r2SCAN gives the (0001) surface of La2Ni7 (R-3m) (ending in half a plane of Ni over La) a sphere-integrated magnetisation of the outermost nickel atoms of 0.16 μB.

r2SCAN gives the (110) facet of Heusler Co2NbSn (Co2NbSn termination above Co2NbSn) a sphere-integrated magnetisation of the outermost cobalt atoms of 1.35 μB.

r2SCAN predicts that the (121) surface of Cu3Mo2O9 (P-1) (ending in half a plane of O over Cu) has a sphere-integrated magnetisation of the outermost copper atoms of 0.57 μB.

r2SCAN+U gives the (01-12) facet of rhombohedral CrF3 (R-3c) (a half-occupied layer of F termination above F and Cr) a sphere-integrated magnetisation of the outermost chromium atoms of 2.29 μB.

r2SCAN gives the (100) facet of tetragonal MnGa2S4 (I-4) (a half-occupied layer of S termination above a half-occupied layer of S and MnGa2) a sphere-integrated magnetisation of the outermost manganese atoms of 4.10 μB.

r2SCAN gives the (01-15) facet of rhombohedral Ni3Ir2 (R-3m) (Ni3Ir2 termination above Ni3Ir2) a sphere-integrated magnetisation of the outermost nickel atoms of 0.93 μB and a sphere-integrated magnetisation of the outermost iridium atoms of 0.44 μB.

r2SCAN gives the (001) facet of scottyite (BaCu2Si2O7) (2 O termination above BaO2 (out of BaSi2O2), O, 2 Si (out of BaSi2O2) and 2 Cu) a sphere-integrated magnetisation of the outermost copper atoms of 0.62 μB.

r2SCAN gives the (10-10) facet of hexagonal Mn2AlC (P6_3/mmc) (Al (out of Mn2Al) termination above 2 Mn (out of Mn2Al) and 2 C) a sphere-integrated magnetisation of the outermost manganese atoms of 2.81 μB.

r2SCAN gives the (010) facet of triclinic Ba10Cu5O17 (P-1) (a half-occupied layer of Cu termination above O, Ba and O) a sphere-integrated magnetisation of the outermost copper atoms of 0.36 μB.

r2SCAN+U predicts that the (10-12) surface of Ca2VO3 (P-3m1) (ending in Ca2VO3 over Ca2VO3) has a sphere-integrated magnetisation of the outermost vanadium atoms of 2.17 μB.

r2SCAN gives the (0001) facet of rhombohedral AgRuO3 (R-3) (Ag termination above 3 O) a sphere-integrated magnetisation of the outermost ruthenium atoms of 1.34 μB.

r2SCAN predicts that the (10-11) facet of trigonal FeCo3Ga2 (P-3m1) (a half-occupied layer of Ga termination above 3 Co) has a sphere-integrated magnetisation of the outermost iron atoms of 2.92 μB.

r2SCAN predicts that the (101) surface of ZnMnHfS4 (Imma) (ending in half a plane of Mn over Zn) has a sphere-integrated magnetisation of the outermost manganese atoms of 4.05 μB.

r2SCAN predicts that the (101) facet of tetragonal EuRh2P2 (I4/mmm) (P termination above Rh) has a sphere-integrated magnetisation of the outermost europium atoms of 6.74 μB.

r2SCAN gives the (100) facet of orthorhombic YMnGe (Pnma) (Y termination above Mn) a sphere-integrated magnetisation of the outermost manganese atoms of 4.05 μB.

r2SCAN gives the (101) facet of K2NiF4-type Ba2RuO4 (a half-occupied layer of O termination above Ba) a sphere-integrated magnetisation of the outermost ruthenium atoms of 1.44 μB.

r2SCAN predicts that the (101) facet of tetragonal U4Al7Si5 (I4/mmm) (a half-occupied layer of Al2Si2 termination above U2Al) has a sphere-integrated magnetisation of the outermost uranium atoms of 2.40 μB.

r2SCAN gives the (010) surface of Mn3Pd7 (C2/m) (ending in Mn3Pd7 over Mn3Pd7) a sphere-integrated magnetisation of the outermost manganese atoms of 4.30 μB.

r2SCAN+U predicts that the (101) facet of orthorhombic Rb2CrF5 (Pnma) (Rb termination above 2 F) has a sphere-integrated magnetisation of the outermost chromium atoms of 2.34 μB.

r2SCAN+rVV10 gives the (011) facet of monoclinic C8H6Br2Cl2CuN4 (P2_1/c) (Cl termination above N, a half-occupied layer of C2H2, C, Cl and C) a sphere-integrated magnetisation of the outermost copper atoms of 0.56 μB.

r2SCAN+U gives the (01-12) facet of rhombohedral CaNi(CO3)2 (R-3) (C termination above O) a sphere-integrated magnetisation of the outermost nickel atoms of 1.71 μB.

r2SCAN predicts that the (001) surface of HoCo2In (Pmma) (ending in In over Ho) (remark: 4f moments left out) has a sphere-integrated magnetisation of the outermost cobalt atoms of 1.76 μB.